Task: estimate the PET-MAD, harmonic, on a structure that the potential relaxed and DFT didn't result for Na4P2O7 (space group P212121).
Answer: frequency of the softest zone-centre optic mode with a machine-learning interatomic potential (negative when imaginary) 44 cm^-1, highest Γ-point phonon frequency without LO-TO splitting (machine-learning potential) 1165 cm^-1, lowest cell-doubling zone-boundary phonon frequency (MLIP, imaginary modes shown as negative) 28 cm^-1, largest imaginary phonon frequency from a machine-learning potential (given as negative, 0 if none) 0 cm^-1, upper limit of the phonon spectrum predicted by an ML potential 1187 cm^-1 and average vibrational frequency calculated with a machine-learned force field 415 cm^-1

Task: estimate the a learned potential, harmonic, on a structure that the potential relaxed and DFT didn't result for Hf3Te4 (space group C2/m) (element: Te).
Answer: frequency of the softest zone-centre optic mode with a machine-learning interatomic potential (negative when imaginary) 67 cm^-1, highest Γ-point phonon frequency without LO-TO splitting (machine-learning potential) 194 cm^-1, lowest cell-doubling zone-boundary phonon frequency (MLIP, imaginary modes shown as negative) 34 cm^-1, largest imaginary phonon frequency from a machine-learning potential (given as negative, 0 if none) 0 cm^-1, upper limit of the phonon spectrum predicted by an ML potential 198 cm^-1 and average vibrational frequency calculated with a machine-learned force field 119 cm^-1